AuCuZn2 (Pmmn) by r²SCAN → cell volume V 112.8 Å³, number of formula units Z 2
MgZn3Se2S2 (Cmm2) by r2SCAN-L → cell volume V 351.5 Å³, number of formula units Z 2
LiGaSe2 (P-3m1) by DFT-LDA → unit cell volume 73.05 Å³, number of atoms in the cell 4
B4N3As (P-6m2) by r2SCAN+D3(BJ) → cell volume V 91.03 Å³, number of formula units Z 1
Ru2Co5Ni3 (P3m1) by PET-OMat-S (machine-learned potential) → unit cell volume (Z = 1) 115.8 Å³
CdHgSeTe (P3m1) by PBE+SOC → unit cell volume (4 atoms) 133.0 Å³, volume per atom 33.24 Å³
Pb2Ac2O7 (Imma) by r2SCAN+rVV10 → unit cell volume (44 atoms) 695.2 Å³
RbAgCrO4 (P-3m1) by r2SCAN+rVV10 → cell volume 210.7 Å³, number of atoms in the cell 14, volume per atom 15.05 Å³
Au2SiS3 (P21/c) by r2SCAN+rVV10 → unit cell volume 594.0 Å³, number of atoms in the cell 24
tetragonal FeTe (P4/nmm) by rev-vdW-DF2 → unit cell volume 84.64 Å³, number of formula units Z 2
Ge13Si (R3m) by SevenNet-l3i5 (machine-learned potential) → unit cell volume (hexagonal axes, Z = 3) 985.4 Å³, volume per atom 23.46 Å³
In3GaSe2S2 (P3m1) by rev-vdW-DF2 → unit cell volume (8 atoms) 219.0 Å³, volume per atom 27.37 Å³
MgSb4Te7 (P-3m1) by r2SCAN+rVV10 → unit cell volume (Z = 1) 382.0 Å³, volume per atom 31.83 Å³
CoAgCu2 (P-6m2) by EAM (force field) → unit cell volume (4 atoms) 53.27 Å³
In2AlGaN3As (Pm) by HSE → unit cell volume 124.1 Å³, number of formula units Z 1
BaHo2O4 (Pnma) by r²SCAN → unit-cell volume 429.5 Å³, number of formula units Z 4
SnSiO4 (R-3m) by rigid-ion Morse (force field) → cell volume V (hexagonal axes) 810.8 Å³, number of formula units Z 6
SrGa2O4 (Fd-3m) by r²SCAN → cell volume V (56 atoms) 702.9 Å³
IrCo3 (Pm-3m) by SevenNet-l3i5 (machine-learned potential) → unit cell volume 45.95 Å³, number of atoms in the cell 4
Bi3TeSe2 (P-3m1) by PET-OMat-S+D3(BJ) (machine-learned potential) → cell volume V (12 atoms) 368.3 Å³, volume per atom 30.69 Å³
NaAu2 (Fd-3m) by SevenNet-l3i5 (machine-learned potential) → volume of the conventional unit cell 504.7 Å³, number of atoms in the cell 24, volume per atom 21.03 Å³
CaTa2B6 (Immm) by r²SCAN → volume of the conventional unit cell 199.1 Å³, number of formula units Z 2, volume per atom 11.06 Å³
Dy2AuCd2Ge3 (P6_3/mmc) by r²SCAN → cell volume V (Z = 2) 355.5 Å³, volume per atom 22.22 Å³
Cu2TlAlSe3S (P1) by SevenNet-l3i5 (machine-learned potential) → volume of the conventional unit cell 186.4 Å³, number of atoms in the cell 8